Simulation summary

| crystal | space group | theory | result |
|---|---|---|---|
| ScMnC | C2/m, monoclinic | r²SCAN + SOC | magnetocrystalline anisotropy coefficient 0.16 MJ/m³; magnetocrystalline anisotropy (MCA) 0.036 meV per magnetic atom |
| Ru3AlGe2 | Cmmm, orthorhombic | r2SCAN | lightness in the CIE L*a*b* color space 70; color coordinate a* 0.00; b* coordinate in CIELAB colour space -9; chroma (C*ab) 9 |
| CaLaIn2 | P4/mmm, tetragonal | r2SCAN | bandwidth of hyperbolic dispersion 0.00 eV; average interband contribution to Im(ε) in the 800–2500 nm range 27 |
| La2Pd5 | Cccm, orthorhombic | r2SCAN | La 5d projected DOS at the Fermi level (states/eV per La atom) 0.45; La 4f projected DOS at the Fermi level (states/eV per La atom) 0.034; Pd 4d projected DOS at the Fermi level (states/eV per Pd atom) 0.10 |